Crystal	Space group	Method	Magnetic moment [μB/atom]
Co5Ni6Pd	Cmmm	DFT-r2SCAN	1.18